DFT results

Within DFT-HSE06, CuSeO4·5H2O(011) (space group P-1) (outermost layer O (out of OH2), subsurface 2 H (out of OH2) and H, from the bulk band edges) is found to have a conduction band minimum below the vacuum level of 3.62 eV.